[GFN1-xTB (tight binding)] TlNb8 in Fmmm (remark: doubtful: it relaxed to a cell whose proportions differ from the given one's by over 8%): cell volume (Z = 4) = 825.7 Å³
[DFT (PBEsol)] FeNiLa2Si4 in Amm2: unit cell volume = 281.1 Å³, number of formula units Z = 2
[DFT-LDA] Cu5Ru in P4/mmm: unit-cell volume (Z = 1) = 67.93 Å³, volume per atom = 11.32 Å³
[PET-OMat-S (machine-learned potential)] NiCuP in P4/nmm: cell volume V = 73.31 Å³, number of formula units Z = 2
[DFT (r2SCAN)] RbCuC2 in P4/mmm: cell volume = 99.65 Å³, number of atoms in the cell = 4, volume per atom = 24.91 Å³
[DFT (r2SCAN)] K3Na2AlGe2S8 in P-1: cell volume V (32 atoms) = 841.3 Å³
[PET-OMat-S (machine-learned potential)] SbP3 in R3: conventional cell volume (hexagonal axes, Z = 3) = 278.3 Å³
[r2SCAN+SOC] RhSrRbF6 in P312: unit cell volume = 155.4 Å³, number of atoms in the cell = 9
[PET-MAD-S 1.6 (machine-learned potential)] β-BeO: unit cell volume (8 atoms) = 56.75 Å³, volume per atom = 7.093 Å³
[r2SCAN+rVV10] AgSO3 in P321: volume of the conventional unit cell (30 atoms) = 432.3 Å³
[DFT (PBEsol)] ScKSe2 in P3m1: unit cell volume (4 atoms) = 110.7 Å³
[optB88-vdW] Al20Ti2La in Fd-3m: unit cell volume (Z = 8) = 3226 Å³
[AM05] Ti3B4 in Immm: volume of the unit cell = 132.8 Å³, number of formula units Z = 2
[PET-OMAD-S (machine-learned potential)] InScSe2 in R-3m: conventional cell volume (hexagonal axes) = 290.8 Å³, number of formula units Z = 3
[hybrid DFT (HSE06)] CrTa2 in I4/mmm: conventional cell volume (Z = 2) = 94.89 Å³, volume per atom = 15.81 Å³
[r2SCAN+rVV10] RbNbB2O6 in Pmn21: unit cell volume = 275.4 Å³, number of formula units Z = 2